First-principles data

r²SCAN gives MgGeSiO5 (No. 15) a mean electron mass of 0.40 electron masses.
r²SCAN gives a neutral O monovacancy (VO) in Sr9Cu2Zn4O14 (strontium copper zinc oxide) (No. 12) (4i, frac. coords. 0.08 0 0.59, μ_O at the O-rich limit) a unrelaxed formation energy of 4.69 eV and a change of net moment of 0.0 μB.